Calculated properties

| Compound | Symmetry | Method | Remark | Result |
|---|---|---|---|---|
| C44H30N4 | P-1, #2 | r2SCAN+rVV10 | - | cell volume 748.8 Å³; number of formula units Z 1 |
| ordered W0.5Mo0.5Ge0.75Si1.25 | Amm2, #38 | PBE | - | cell volume (24 atoms) 344.3 Å³ |
| CdSe | Fm-3m | PBE | - | cell volume (Z = 4) 189.9 Å³ |
| Zr-Ti-Pd compound ZrTiPd | P4/nmm, #129 | r2SCAN+rVV10 | - | cell volume 106.7 Å³; number of atoms in the cell 6 |
| yttrium rhodium germanide YRh2Ge2 | I4/mmm, #139 | r2SCAN | - | cell volume 174.1 Å³; number of atoms in the cell 10 |
| R8 Si | R-3 | PBE | - | cell volume (hexagonal axes) 438.8 Å³; number of atoms in the cell 24; volume per atom 18.28 Å³ |
| thallium copper oxide TlCu2O2 | Imma, #74 | r2SCAN+U | - | cell volume 301.4 Å³; number of atoms in the cell 20; volume per atom 15.07 Å³ |
| strontium lead telluride Sr4PbTe5 | I4/mmm, #139 | r2SCAN | - | cell volume 743.7 Å³; number of formula units Z 2 |
| lanthanum scandate (LaScO3) | P-3m1, #164 | PBE | - | cell volume 139.9 Å³; number of formula units Z 2 |
| Sn-Cu-Ag compound Sn3Cu2Ag | R-3c, #167 | PET-MAD-S 1.6 (machine-learned potential) | - | cell volume (hexagonal axes, Z = 6) 726.1 Å³ |
| copper gold aluminum oxide CuAuAl2O4 | P-6m2, #187 | r2SCAN | - | cell volume (Z = 1) 84.24 Å³ |
| yttrium scandium indium nitride YSc3InN5 | Imm2, #44 | MACE-MPA-0 (machine-learned potential) | - | cell volume 249.5 Å³; number of atoms in the cell 20 |
| Cs-K-Au-Sn compound Cs4KAuSn4 | I-4, #82 | r2SCAN | - | cell volume (20 atoms) 1271 Å³ |
| Zr-Al compound Zr3Al | Pm-3n, #223 | r2SCAN | - | cell volume 170.4 Å³; number of formula units Z 2 |
| Ti-W-Al compound TiW2Al9 | Fmmm, #69 | HSE06 | - | cell volume 720.6 Å³; number of formula units Z 4 |
| alpha-bismuth ferrite | - | PET-OMat-S (machine-learned potential) | not the ground state | cell volume (hexagonal axes, Z = 6) 388.1 Å³; volume per atom 12.94 Å³ |